Simulation summary

r2SCAN+D3(BJ)-ATM run on MgCdZnMoO6 [R3] finished: formation energy = -2.0 eV atom⁻¹
HSE06 run on SrNd2Al2O7 [I4/mmm] (remark: 4f levels left out) finished: computed band gap Eg = 4.7 eV
r2SCAN run on LaAg8Ga4 [I4/mmm] finished: ρλ along the worst axis = 18.0 ×10⁻¹⁶ Ω m²
r2SCAN+rVV10 run on BaPtBi3 [Pmn21] finished: Ba 5d partial density of states at the Fermi level per eV per Ba atom = 0.24, Pt 5d partial density of states at the Fermi level per eV per Pt atom = 0.27, Bi 6s partial density of states at the Fermi level per eV per Bi atom = 0.045, Bi 6p partial density of states at the Fermi level per eV per Bi atom = 0.48